First-principles data

ScBN2 in C2/m, No. 12 | rev-vdW-DF2 | unit cell volume (16 atoms): 147.1 Å³